FeCrV$_4$ in P4/mmm, tetragonal by r2SCAN => formation energy -0.05 eV per atom
Pd$_6$TeSe in Amm2, orthorhombic by r2SCAN => formation energy -0.19 eV per atom
ZnBa$_8$ in Fmmm, orthorhombic by r2SCAN => formation energy 0.03 eV per atom
Cs2SiP2 in Ibam by r2SCAN => formation energy -0.62 eV per atom